Computed values

At the r²SCAN+rVV10 with independent particles and r²SCAN+rVV10's gap, where absorption reaches 1 per μm level, CdCN2 in R-3m (gap: own, wavelength: 589, thickness: 500) (remark: 1.26 eV above the gap) shows an absorption onset (α = 1 μm⁻¹) of 4.01 eV.
According to r2SCAN, V2Ta2BaO11 in R-3m, rhombohedral has a formation energy relative to the convex hull of 0.0 meV per atom, a cohesive energy (E_coh) of 6.65 eV per atom, a density of 5.13 g/cm^3 and a formation energy per atom including spin-orbit coupling of -2.986 eV per atom.
At the r²SCAN+rVV10 level, La4Sb2O in I4/mmm, tetragonal shows a ħω_p (intraband, unscreened) of 2.95 eV, a smallest eigenvalue of the unscreened plasma frequency tensor of 2.31 eV, a first (lowest) plasmon energy of 9.07 eV, a solar absorptance of an opaque sample of 56 %, a T_lum (film thickness 10 nm) of 46 % and a hyperbolic bandwidth of 0.00 eV.
According to r2SCAN, EuHCl in P4/nmm, tetragonal (300 K) has a frequency at which the normalised accumulated lattice thermal conductivity for 100 nm crystallites reaches 50% of 68 1/cm and a frequency at which the normalised accumulated lattice thermal conductivity for 100 nm crystallites reaches 90% of 115 1/cm.
According to HSE06, HgKBrF2 in P2_1/m, monoclinic has a calculated lowest direct bandgap of 3.73 eV, a bandgap calculated with spin–orbit coupling (SOC) of 3.63 eV and a calculated direct band gap with SOC of 3.67 eV.
At the r²SCAN+rVV10 level, ZrY2Rb2S6 in C2/m, monoclinic shows a calculated band gap of 2.26 eV.
At the HSE06 level, Zr2N2Te in Immm (+2% biaxial strain in the (001) plane) shows a calculated minimum direct energy gap of 1.226 eV, a median energy of optical transitions of 5.175 eV, an E_strained − E_unstrained of 11.95 meV per atom and an avg. in-plane stress (+ = tension) of 4.973 GPa.
At the r²SCAN with HSE06 band edges level, Si on Al's site in Ca4Al6O13 in I-43m shows a transition level ε(0/+) measured from the VBM of 5.40 eV and a transition level ε(0/+) measured down from the CBM of 0.16 eV.
At the optB88-vdW level, W5VN6 in P-6m2, hexagonal shows a density of states within about 0.4 eV of the Fermi energy of 0.504 states/eV per atom.
At the r²SCAN+rVV10 with HSE06 band edges level, an Au(100) (Fm-3m)/Sn2S3(001) (Pnma) Schottky contact (remark: this method failed a lab check: a barrier's change between two metals on one substrate) shows a ΦBn of 0.422 eV and a ΦBp of 0.802 eV.
At the r2SCAN level, TiAc4O4Se4 in C2/m, monoclinic shows a heat of formation of -2.97 eV per atom.
At the r²SCAN + SOC level, holes in Rb3IO5 in Cmcm, orthorhombic (remark: The holes are so heavy that they may hop rather than move in bands, which the calculation assumes) shows a (PF/τ)_max (300 K) of 4.9 ×10¹⁰ W/(m K² s), a (PF/τ)_max (600 K) of 5.3 ×10¹⁰ W/(m K² s) and a (PF/τ)_max (900 K) of 4.9 ×10¹⁰ W/(m K² s).